Ca2Yb2Sb2Te in P2_12_12_1, orthorhombic; r²SCAN+rVV10; density: 6.47 g cm⁻³; energy above the lowest-energy combination of other phases: 23 meV per atom; cohesive energy Ec: 3.83 eV per atom
Pt2CuAl in P3m1; r2SCAN; lowest q = 0 optical phonon frequency ν_opt (minus sign if imaginary): 50.68 1/cm